In the lab, FeBO3 (R-3c) shows an ordered moment of 4.7 μB (for Fe, 77 K) and a saturation magnetisation of 0.0115 T (300 K, weak ferromagnetic moment). With r2SCAN, we obtain for FeBO3 (P6322) a site magnetic moment (max.) of 3.94 Bohr magnetons, a saturation magnetization of 0.00 T and a lowest energy among non-FM spin configurations, referenced to FM of -171 meV per magnetic atom.
With PBEsol, we obtain for TiSiC2 (R3m, #160) (remark: doubtful) an effective mass of electrons of 0.78 mₑ.
With r²SCAN+rVV10, we obtain for Ba2ZnPb (Fm-3m, #225) a bulk modulus of 28 GPa.
With PET-OMAD-S (machine-learned potential), we obtain for RbKMg2F6 (Fm-3m, #225) an atomic volume of 13.1 A^3/atom.
With r²SCAN+rVV10, we obtain for Ba2MgCd3 (R-3m, #166) a formation enthalpy of -0.27 eV per atom.
With r2SCAN, we obtain for LiFeNi2 (Fm-3m, #225) a crystal density of 6.77 g/cc, an energy above the lowest-energy combination of other phases of 63 meV/atom, a cohesive energy (E_coh) of 3.92 eV per atom and a DOS at E_F of 0.56 per eV per atom.
Calculations on RbTl3(TeO3)2 (P63/m, #176) with r²SCAN+rVV10 yield an atomic volume of 19.7 A^3/atom.
Calculations on SeSBr2 (Cc, #9) with r²SCAN+rVV10, averaged at 300 K yield an average hole effective mass of 1.12 mₑ.
Calculations on half-Heusler LuPdSb (F-43m) with LAK yield a lowest q = 0 optical phonon frequency ν_opt (minus sign if imaginary) of 134.3 cm⁻¹.
With PBE+U, we obtain for NaV2F6 (P4/n, #85) a magnetic moment per atom of 0.56 μB/atom.
With r2SCAN, we obtain for NaLi2Br3 (Cc, #9) a largest squared coupling factor of the longitudinal thickness mode of 15.7 %, a highest longitudinal piezoelectric charge constant of 38.1 pC/N, a piezoelectric coefficient e_33 along the direction of its maximum of 0.49 C/m2, a maximum piezoelectric voltage constant g_33 of 510.4 mV m/N, a hydrostatic piezoelectric coefficient d_h of 6.8 pC/N and a largest shear component of the piezoelectric tensor d_ij of 47.6 pC/N.
Calculations on BiSbTe (P3m1, #156) with PBEsol (remark: without LO-TO splitting) yield a highest phonon wavenumber at q = 0 (without LO–TO splitting) of 152 cm⁻¹.
With PBEsol, we obtain for Zn2SeTe (P-4m2, #115) (uniaxial strain ε = +2% along [001]) a direction-averaged hole mass m_h (harmonic mean) of 0.181 mₑ, a strain-induced change in total energy of 1.277 meV/atom and a uniaxial stress σ (positive in tension) of 0.947 GPa.
Calculations on Rb2Tl3Mo2I11 (Cm, #8) with r2SCAN yield an atomic volume of 42.3 A^3/atom.
With r²SCAN+rVV10, we obtain for thionyl fluoride (P21, #4) a crystal density of 2.40 g/cc, an energy above the lowest-energy combination of other phases of -33 meV/atom and a cohesive energy (E_coh) of 3.57 eV per atom.
With PBE0@PBE, we obtain for SnGeSeTe (Pm, #6) a computed minimum direct band gap of 1.567 eV.